{"formula": "hexagonal AuSrAs", "sg": "P-6m2", "case": "constrained to the SrAuP lattice", "xc": "AM05", "average DOS within approximately ±0.2 eV of the Fermi level [states/eV per atom]": 0.301, "average Fermi velocity [10⁵ m/s]": 4.315}
{"formula": "Y3GaTe2", "sg": "Immm", "xc": "r2SCAN+rVV10", "electric field gradient Vzz at Ga [×10²¹ V/m²]": 3.05, "asymmetry parameter η of the Ga EFG tensor": 0.67, "Ga quadrupolar coupling constant CQ (absolute value) [MHz]": 12.6, "max. NQR freq. (Ga) [MHz]": 6.76, "electric field gradient Vzz at Te [×10²¹ V/m²]": -4.65, "asymmetry parameter η of the Te EFG tensor": 0.48}